intermetallic Y₃TiBi₅ (No. 193)
functional: r2SCAN+rVV10
mean interband ε2 from 800 to 2500 nm: 32

SrInGaSnO₆ (No. 146)
functional: r²SCAN
volume: 12.6 Å³ per atom

sodium silver oxide (NaAgO) (No. 139)
functional: r²SCAN
rms displacement along one axis at 298 K (Na): 0.115 Å
rms displacement along one axis at 298 K (Ag): 0.116 Å
rms displacement along one axis at 298 K (O): 0.105 Å

SmCo2B2 (I4/mmm)
functional: r²SCAN
shear modulus: 105 GPa
Young's modulus: 257 GPa
Poisson ratio: 0.22
density: 7.85 g/cm³
hydrostatic bulk modulus: 150 GPa
universal anisotropy index: 0.36

potassium gadolinium gold selenide (KGdAuSe₃) (No. 63)
functional: r2SCAN+rVV10
sizes of spin moments (with spin-orbit coupling, Gd): 6.96 μB
net spin moment (with spin-orbit coupling): 6.51 μB per formula unit

intermetallic Cr₅Al (No. 65)
functional: r²SCAN
field gradient Vzz (Al): -0.47 ×10²¹ V/m²
field gradient's asymmetry (Al): 0.86
quadrupole coupling size (Al): 1.68 MHz
highest NQR line (Al): 0.454 MHz

barium hafnium iridium oxide (Ba₂HfIrO₆) (No. 225)
functional: r²SCAN
elastic constant (C11): 329 GPa
elastic constant (C12): 110 GPa
elastic constant (C44): 80.6 GPa

silver gold telluride (Ag₃AuTe₂) (No. 155)
functional: PET-OMAD-S+D3(BJ) (machine-learned potential)
remark: without LO-TO splitting
top optical phonon: 210 cm⁻¹

mercury vanadium oxide (HgV₂O₆) (No. 12)
functional: HSE06
remark: without LO-TO splitting
top optical phonon: 1045 cm⁻¹

Al₃PSb₂ (No. 156)
functional: r²SCAN
lowest optical phonon at the zone centre (negative if imaginary): 36.34 cm⁻¹

potassium yttrium osmium oxide (K₃YOs₂O₉) (No. 164)
functional: r²SCAN
states at the Fermi level: 0.27 per eV per atom

Sr2TmTaO6 (P21/c), at 300 K
functional: r²SCAN
lattice thermal conductivity (a): 3.4 W/(m K)
lattice thermal conductivity (b): 3.4 W/(m K)
lattice thermal conductivity (c): 3.5 W/(m K)